Simulation summary

Task: estimate the PBEsol, with HSE06's band energies result for ErTeI (space group Pmmn).
Answer: acoustic phonon contribution to electron resistivity (to the nearest 5%) 5 %, electron transport relaxation time τ_e 8 fs, μ_n from full matrix elements, maximum over axes 27 cm2/V·s, absolute value of the Seebeck coefficient S at n = 10¹⁸ cm⁻³ (n-type, same model) 510 uV/K, HSE06 electron DOS effective mass 1.21 m0 and electron mobility weighted by the density-of-states effective mass to the power 3/2 29 cm2/V·s

Task: estimate the HSE06 hybrid DFT result for SnPb5SeTe3S2 (space group Pm).
Answer: energy of mixing ΔE_mix (reference states: SnPb₅SeTe₅ and SnPb₅SeS₅, both in space group Pm) 34.55 meV/atom

Task: estimate the r2SCAN meta-GGA result for lanthanum scandium borate (LaSc₃(BO₃)₄) (space group C2/c) (at a temperature of 600 K).
Answer: size of cubic forces relative to harmonic forces in per cent for classical thermal motion 19, % of heat-carrying phonon scattering from 4ph processes 29 and 100 × κ_C/(κ_P + κ_C) 50

Task: estimate the HSE06 hybrid DFT result for MgMnGaO₄ (space group P4₁22).
Answer: calculated energy gap 2.97 eV

Task: estimate the r2SCAN meta-GGA result for Ba₃Ga₈ (space group Immm).
Answer: ρλ along the worst axis 68.6 ×10⁻¹⁶ Ω m²

Q: What does HSE06 with spin–orbit coupling give for electrons in Cu2CdSnSe3S (space group Cm)?
A: The maximum S²σ/τ at 900 K for abs(S) ≥ 100 μV/K is 6.4 ×10¹⁰ W/(m K² s).

Task: estimate the r²SCAN+U result for Ca3Mn2Si4O14 (space group C2/c).
Answer: rms atomic displacement of calcium per Cartesian direction at 0 K 0.051 Å, rms atomic displacement of manganese per Cartesian direction at 0 K 0.039 Å, rms atomic displacement of silicon per Cartesian direction at 0 K 0.042 Å and rms atomic displacement of oxygen per Cartesian direction at 0 K 0.057 Å

Q: What does r²SCAN+U give for Ba₂Pb₂Mn₃O₁₀ (space group Cmce) (remark: the magnetic order is undecided)?
A: The largest site-resolved magnetic moment is 2.55 Bohr magnetons, the J_s is 0.15 T and the energy advantage of parallel spin alignment over the best alternative arrangement is -8 meV per magnetic atom.

Task: estimate the r2SCAN meta-GGA result for La₂Ni₂Se (space group Cmmm).
Answer: G-modulus 20 GPa and Young's modulus 54 GPa

Task: estimate the r2SCAN meta-GGA result for Zr2MoIn (space group P4/mmm).
Answer: average net Bader charge per Zr atom 1.12 e, average net Bader charge per Mo atom -1.25 e and average net Bader charge per In atom -0.99 e

Q: What does r²SCAN with spin–orbit coupling give for C15H17ClN2 (space group P-1)?
A: The valence-band spin splitting Δ_v is 0.00 meV, the linear-in-k valence-band spin-splitting parameter is 0.00 eV Å, the energy separation of the spin-split conduction bands is 0.00 meV and the k-linear conduction-band spin-splitting coefficient is 0.00 eV Å.

Task: estimate the r2SCAN meta-GGA result for BaCa2Ga (space group Cmcm).
Answer: J_s 0.073 T and spin polarization P at the Fermi energy 52 %

Task: estimate the r²SCAN+rVV10 result for InSb₃ (space group Cmcm).
Answer: ε_2^inter(3 eV) 13 and ε_2^inter(5 eV) 4.5

Q: What does r²SCAN with HSE06 band edges give for the F_S defect in HgZn₂S₃ (space group Fdd2) (16b (0.02, 0.42, 0.62))?
A: The transition level ε(1+/1-) measured from the VBM is 1.51 eV and the transition level ε(1+/1-) measured down from the CBM is 0.60 eV.

Task: estimate the r2SCAN meta-GGA result for NaSi (space group C2/c).
Answer: single-crystal elastic constant C44 15.9 GPa, single-crystal elastic constant C55 17.7 GPa, single-crystal elastic constant C66 9.4 GPa, single-crystal elastic constant C15 9.5 GPa, single-crystal elastic constant C25 7.1 GPa and single-crystal elastic constant C35 -1.1 GPa

Q: What does r²SCAN+rVV10 with HSE06 band edges give for GeAsSe (001) [Pnna] with a NaHF₂ (011̄2) [R3̄m] overlayer?
A: The ΔE_v (film relative to the substrate) is -3.79 eV and the ΔE_c (film relative to the substrate) is 3.35 eV.

Task: estimate the DFT (PBEsol) result for HfGe (space group Pnma).
Answer: density of states within about 0.4 eV of the Fermi energy 0.278 states/eV per atom

Task: estimate the r²SCAN+rVV10 result for a random alloy of GeS0.75Se0.25 (space group Pnma).
Answer: volume 21.8 Å³ per atom

Task: estimate the r²SCAN+rVV10 result for CoMnSe₃ (space group P3̄).
Answer: net magnetization 0.80 μB per atom

Task: estimate the PET-OMAD-S+D3(BJ) (machine-learned potential) result for Al₃BN₂P₂ (space group P4̄m2).
Answer: volume 12.5 Å³ per atom

Q: What does r²SCAN+rVV10 give for amorphous Ge48Se32Te20 (remark: a learned potential made the glass; this method failed its lab check; its conductivities tend to be low)?
A: The Allen–Feldman thermal conductivity κ_AF at T = 600 K is 0.186 W/m·K.

Task: estimate the r²SCAN+rVV10 result for Ba₂PdF₆ (100) [Cmce] with a CoSi (100) [P2₁3] overlayer (remark: this method failed a lab check: work of separation).
Answer: work of separation 1.04 J m⁻²

Q: What does GAM give for NpSi₃ (space group P4/mmm)?
A: The formation enthalpy is -1.09 eV/atom.

Task: estimate the r2SCAN meta-GGA result for RbLiZnSe₂ (space group I4̄m2).
Answer: energy above hull (E_hull) 0.0 meV/atom, cohesive energy 3.03 eV/atom and density 4.30 g/cm^3